r2SCAN gives Sr<sub>3</sub>DyRhO<sub>6</sub> (R-3c) an isochoric specific heat at 298 K of 0.365 J/(g K).
PBEsol predicts that CdZn<sub>3</sub>S<sub>2</sub>Se<sub>2</sub> (R3m) (on the lattice of MgZn3S2Se2) has a lowest optical phonon at the zone centre (negative if imaginary) of 31.88 cm⁻¹.
r2SCAN+rVV10 predicts that V<sub>2</sub>Mo<sub>2</sub>O<sub>11</sub> (R-3m) (remark: has imaginary modes) has a most imaginary phonon frequency of -460 cm-1, a highest phonon frequency of 1035 cm-1 and a highest longitudinal phonon frequency at gamma of 1035 cm-1.
r2SCAN+rVV10 with HSE06 band edges gives P-3m1 Ta2C(01-11) on Fm-3m MgO(100) (remark: this method failed a lab check: a barrier's change between two metals on one substrate) an electron barrier of 3.02 eV and a hole barrier of 3.67 eV.